Simulation summary

compound	symmetry	system	method	remark	result	experiment
CoP2O6	P-31m	-	PBEsol+DMFT	not the ground state	largest long-lived d-shell local moment in the paramagnetic state 2.892 μB; maximum equal-time d-shell moment 2.912 μB	-
monoclinic BaPd₂S₄ (barium palladium sulfide)	#11	-	HSE06, on the structure from r2SCAN+rVV10	-	ε_∞ (HSE06) 7.83	-
cubic Ba₄As₂Se	#227	-	r2SCAN+rVV10	-	phonon contribution to the Helmholtz free energy (T = 50 K) 15 meV per atom; phonon contribution to the Helmholtz free energy (T = 100 K) 7 meV per atom; phonon contribution to the Helmholtz free energy (T = 200 K) -26 meV per atom; phonon contribution to the Helmholtz free energy (T = 298 K) -70 meV per atom; phonon contribution to the Helmholtz free energy (T = 600 K) -250 meV per atom; phonon contribution to the Helmholtz free energy (T = 1000 K) -550 meV per atom	-
HfZrO₄ (hafnium zirconium oxide)	#7	Mg substitutional on Hf paired with a W substitutional on Hf, modeled as an ordered alloy	hybrid DFT (HSE06)	some electrons of Mg_Hf–W_Hf(-5) may be the host's own; Mg_Hf–W_Hf(-5) may not be converged	metastable transition level ε(4-/5-) measured from the VBM 5.24 eV; metastable transition level ε(4-/5-) measured down from the CBM 0.34 eV	-
tetragonal Zr₄Pt intermetallic	#139	-	DFT (r2SCAN)	-	volume-specific absorption cross-section σ_abs/V of a small sphere in H₂O (400–700 nm) 15 μm²/μm³; volume-specific absorption cross-section σ_abs/V of a small sphere in H₂O (700–1350 nm) 4.2 μm²/μm³	-
α-Cd₃P₂	-	-	BEEF-vdW	-	ΔE_f -0.1 eV/atom	formation enthalpy -27.4 kcal/mol (298 K)
rock-salt BaS	-	conduction electrons	r2SCAN + spin-orbit coupling	-	Seebeck coefficient at 600 K and a carrier concentration of 1e+18 cm⁻³ -593 μV K⁻¹; Seebeck coefficient at 600 K and a carrier concentration of 1e+19 cm⁻³ -396 μV K⁻¹; Seebeck coefficient at 600 K and a carrier concentration of 1e+20 cm⁻³ -206 μV K⁻¹; Seebeck coefficient at 600 K and a carrier concentration of 1e+21 cm⁻³ -65 μV K⁻¹	-
monoclinic InBr₃ (indium bromide)	#12	-	r2SCAN+rVV10	-	shear modulus 9.1 GPa; elastic modulus 22.9 GPa; transverse contraction ratio 0.26; crystal density 4.76 g/cm^3; hydrostatic bulk modulus 15.1 GPa; universal elastic anisotropy index 1.2	density 4.74 g/cm³ (298 K)
CsGeB3O7	Pna21	on the r2SCAN structure	mBJ	-	computed smallest direct gap 7.23 eV	band gap 5.76 eV
hexagonal Sc₃NiGa₂Al₃ intermetallic	#189	-	DFT (r2SCAN)	-	shear modulus 82.5 GPa; elastic modulus 196 GPa; transverse contraction ratio 0.19; crystal density 4.49 g/cm^3; hydrostatic bulk modulus 105 GPa; universal elastic anisotropy index 0.22	-
monoclinic BaPbSc₄O₈ (barium lead scandium oxide)	#6	-	DFT (r2SCAN)	-	crystal density 4.221 g/cm^3; nearest-neighbor distance averaged over all atoms 2.047 Å; a 5.687 Å; unit-cell edge length b 9.042 Å; unit-cell edge length c 5.720 Å; β (conventional cell) 119.2 deg	-
monoclinic AuGaSe₂ (gold gallium selenide)	#9	-	r2SCAN+rVV10	-	electron density-of-states effective mass 0.43 mₑ; N_c at 300 K 7.2e+18 cm⁻³; energy offset of the second conduction band from the first 0.08 eV; effective mass (holes) 0.42 mₑ; hole DOS mass m_dh 0.55 mₑ; N_v at 300 K 1e+19 cm⁻³	-